* Mg8Sc3 (R-3m): DFT (r2SCAN) average Sc Bader charge 0.48 e, average Mg Bader charge -0.09 e